Computed values

[r²SCAN] La7Ni2S2 (space group Imm2, no. 44): energy above hull = 132 meV/atom, cohesive energy = 4.76 eV/atom, density = 6.35 g/cm³
[r2SCAN+U] NbO4W (space group Cmmm, no. 65): energy above hull = 66 meV/atom, density = 7.88 g/cm³